First-principles data

Calculations on ErSi [Cmcm, No. 63] with PBE (remark: 4f moments left out) yield a magnetic moment of 0.0 μB/atom.
Calculations on HfTaHg5Te [P4/nmm] with r2SCAN+rVV10 yield a magnetic moment of 0.0 μB/atom.
With r2SCAN+rVV10, we obtain for Rb₂GeBr₂Cl₂ [Fmm2, No. 42] a magnetic moment of 0.0 μB/atom.
Calculations on InFeBa₂O₅ [Imma, No. 74] with r2SCAN+U yield a magnetic moment of 0.0 μB/atom.
With r²SCAN, we obtain for Na₂H₅B [Pmc2₁, No. 26] a magnetic moment of 0.0 μB/atom.
With r2SCAN+rVV10, we obtain for TlAu₃Rb₂Sb₂ [R3̄m, No. 166] a magnetic moment of 0.0 μB/atom.
With r2SCAN+U, we obtain for Fe₃LiO₂F₆ [P4̄2₁m, No. 113] a magnetic moment of 0.0 μB/atom.
With r2SCAN+rVV10, we obtain for ZnCsP [P6₃/mmc, No. 194] a magnetic moment of 0.0 μB/atom.
With r2SCAN+rVV10, we obtain for Pd₂Rb₃H₅ [Immm, No. 71] a magnetic moment of 0.0 μB/atom.
Calculations on Tc₂CrO₈ [C2/m, No. 12] with r2SCAN+rVV10 yield a magnetic moment of 0.0 μB/atom.
Calculations on TaO2(ClO2) [P21] with PBE yield a magnetic moment of 0.0 μB/atom.
With r2SCAN+U, we obtain for NiSrBaPoO₆ [F4̄3m, No. 216] a magnetic moment of 0.0 μB/atom.
With PBEsol, we obtain for Al₆Sr [Cmmm, No. 65] a magnetic moment of 0.0 μB/atom.
With r²SCAN, we obtain for TaCoLiSe₄ [R3m, No. 160] a magnetic moment of 0.0 μB/atom.
With r2SCAN+U, we obtain for NbFe₂HgO₆ [Immm, No. 71] a magnetic moment of 0.0 μB/atom.
Calculations on VYLiO₄ [P4/nmm, No. 129] with r2SCAN+U yield a magnetic moment of 0.0 μB/atom.
Calculations on PdTl₂S₂ [Pbam, No. 55] with r²SCAN yield a magnetic moment of 0.0 μB/atom.
Calculations on Cu2ScS4 [P-3m1] with r²SCAN yield a magnetic moment of 0.0 μB/atom.
Calculations on GdNi12B6 [R-3m] with r²SCAN yield a magnetic moment of 0.0 μB/atom.
Calculations on half-Heusler BiRhZr with r2SCAN+D4 yield a magnetic moment of 0.0 μB/atom.
Calculations on PdNa₂Te₂ [C2/m, No. 12] with r²SCAN yield a magnetic moment of 0.0 μB/atom.
With r²SCAN, we obtain for SrBiO2Cl [Cmmm] a magnetic moment of 0.0 μB/atom.
Calculations on Be₂ZnI₄Br₂ [Ibam, No. 72] with r2SCAN+rVV10 yield a magnetic moment of 0.0 μB/atom.
With r²SCAN, we obtain for Ca5IrHg2 [Fmmm] a magnetic moment of 0.0 μB/atom.